Q: What does r2SCAN with HSE06 band edges give for substitutional Sb on the Ge site (Sb_Ge) in Cu2CdGeTeS3 (Cm) (in the growth limit that most favours this defect)?
A: The E_form at the VBM (q = +1) is 0.77 eV, the E_form at the VBM (q = 0) is 1.46 eV and the E_form at the VBM (q = -1) is 2.49 eV.

Task: estimate the r2SCAN+rVV10 shifted to the HSE06 gap result for K2AgPu2S6 (C2/m).
Answer: refractive index in the long-wavelength limit 3.24, optical dielectric constant 10.5, n at 589 nm 2.13, zero-frequency electronic birefringence Δn(0) 1.830, optical birefringence at 589 nm 0.424 and threshold energy for direct absorption of 1 per micrometer 0.80 eV

Q: What does r²SCAN give for Na2BeSiSe4 (I-4)?
A: The formation energy from the elements is -0.97 eV/atom.

Q: What does r²SCAN give for the (110) surface plane of Hf2AlSi2 (Immm) (outermost layer half a layer of Al, subsurface Si)?
A: The electron work function is 4.31 eV.

Q: What does r2SCANh give for MgO (Fm-3m)?
A: The magnetic moment per atom is 0.00 μB/atom.

Task: estimate the r2SCAN+rVV10 result for Tl6TeS2 (P31m).
Answer: closest Tl–S contact distance 2.92 Å and closest Tl–Te contact distance 3.16 Å

Task: estimate the r²SCAN result for the (110) surface plane of Mn3RhN antiperovskite (outermost layer MnRhN, subsurface 2 Mn).
Answer: electron work function 4.15 eV

Task: estimate the r²SCAN result for CoScTe (F-43m).
Answer: bulk modulus K 121 GPa

Q: What does Stillinger-Weber (force field) give for Hg3Zn3Se4Te2 (P3m1)?
A: The volume is 27.0 Å^3/atom.

Q: What does r2SCAN+U give for NaBaFe2F9 (P21/c)?
A: The mean Na Bader volume is 8.9 Å3, the mean Ba Bader volume is 23.6 Å3, the mean Fe Bader volume is 7.2 Å3 and the mean F Bader volume is 14.2 Å3.

Task: estimate the vdW-DF-cx result for substitutional Nb on the Fe site (Nb_Fe) in L12 Ni3Fe (substituted fraction x = 1/8) (remark: doubtful: it includes the strain energy of another functional's geometry).
Answer: substitution energy E_sub -0.59 eV

Task: estimate the r2SCAN+rVV10 result for the (111) surface plane of Cs4Te2Se3S (Pm).
Answer: surface energy σ 0.28 J/m²

Q: What does mTASK give for the (010) surface plane of cobaltite (CoAsS) (film thickness 11.0 Å)?
A: The E_vac − E_CBM is 4.41 eV.

Task: estimate the r²SCAN result for Zr2Ni6Al (P-3m1).
Answer: Zr 4d orbital occupancy per atom 3.1, centre of gravity of the occupied Zr 4d states with respect to the Fermi energy -2.71 eV, Ni 3d orbital occupancy per atom 8.9, centre of gravity of the occupied Ni 3d states with respect to the Fermi energy -2.15 eV, Al 3p orbital occupancy per atom 2.5 and centre of gravity of the occupied Al 3p states with respect to the Fermi energy -3.58 eV

Task: estimate the r²SCAN result for La5Cu4As4O4Cl2 (I4/mmm).
Answer: absolute value of eQV_zz/h at the oxygen nucleus 0.258 MHz, maximum oxygen nuclear quadrupole resonance (NQR) frequency 0.070 MHz, electric field gradient (EFG) Vzz at chlorine nuclei -0.70 ×10²¹ V/m², electric field gradient asymmetry η at the chlorine nucleus 0.00, absolute value of eQV_zz/h at the chlorine nucleus 1.37 MHz and maximum chlorine nuclear quadrupole resonance (NQR) frequency 0.687 MHz

Task: estimate the r²SCAN result for MgAg3Zn4 (Immm) (remark: metallic, and in good metals electrons carry most of the heat).
Answer: B/G 3.82, vl 3.93 km s⁻¹, transverse sound velocity 1.73 km s⁻¹, average sound velocity 1.95 km s⁻¹, θ_Debye 232 K and theoretical minimum κL 0.65 W m⁻¹ K⁻¹